Simulation summary

r2SCAN+rVV10 gives triclinic C14H11DyN2O11 (P-1, No. 2) a nitrogen 2p occupation number per atom of 3.5, a band center ε_2p − E_VBM of occupied N states of -3.72 eV, a hydrogen 1s occupation number per atom of 0.5, a band center ε_1s − E_VBM of occupied H states of -6.12 eV, a dysprosium 5d occupation number per atom of 1.2 and a band center ε_5d − E_VBM of occupied Dy states of -3.23 eV.
r2SCAN predicts that cubic intermetallic LiHfNiGa (F-43m, No. 216) has a hafnium 5d occupation number per atom of 3.3, a band center ε_5d − E_VBM of occupied Hf states of -1.86 eV, a nickel 3d occupation number per atom of 8.8, a band center ε_3d − E_VBM of occupied Ni states of -1.95 eV, a gallium 4s occupation number per atom of 1.1 and a band center ε_4s − E_VBM of occupied Ga states of -6.70 eV.
r2SCAN gives orthorhombic ordered Ba0.5Sr1.5Ge (Pmc2_1, No. 26) a barium 5p occupation number per atom of 6.0, a band center ε_5p − E_VBM of occupied Ba states of -13.96 eV, a germanium 4s occupation number per atom of 1.7, a band center ε_4s − E_VBM of occupied Ge states of -7.17 eV, a germanium 4p occupation number per atom of 4.4 and a band center ε_4p − E_VBM of occupied Ge states of -0.92 eV.
r2SCAN predicts that triclinic BBeNaO3 (P-1, No. 2) has a boron 2p occupation number per atom of 1.1, a band center ε_2p − E_VBM of occupied B states of -4.71 eV, an oxygen 2p occupation number per atom of 5.0 and a band center ε_2p − E_VBM of occupied O states of -2.97 eV.